DFT results

With derived from the RPA on formation and cohesion (on r2SCAN's orbitals), we obtain for ZnFe in P4/mmm, No. 123 a RPA-calculated compound formation energy ΔEf per Zn of -0.14 eV.